{"formula": "K₂PrSmS₄", "sg": "P2/m", "xc": "r2SCAN+rVV10", "nearest neighbours (Sm–S) [Å]": 2.82, "nearest neighbours (Pr–S) [Å]": 2.87, "nearest neighbours (K–S) [Å]": 3.18}
{"formula": "VBr₂", "sg": "R3̄m", "xc": "r2SCAN+U+rVV10", "formation energy [eV per atom]": -1.21, "lab value": "VBr2 (P-3m1): formation enthalpy = -365.3 kJ/mol (298 K)"}